Simulation summary

We ran DFT (r2SCAN) on NaIrSeS (space group Cm) and found that its volume of the unit cell (Z = 2) is 153.0 Å³.
We ran mBEEF on Sn$_{4}$Ti$_{5}$Hf (space group P4/m) and found that its unit cell volume is 195.1 Å³ and its number of formula units Z is 1.
We ran SevenNet-0 (machine-learned potential) on Zn4Cu3Ag (space group R-3m) and found that its unit-cell volume (hexagonal axes, 24 atoms) is 336.2 Å³ and its volume per atom is 14.01 Å³.
When PtSrBa (space group F$\bar{4}$3m) is calculated with DFT (PBE), the cell volume is 437.0 Å³ and the number of atoms in the cell is 12.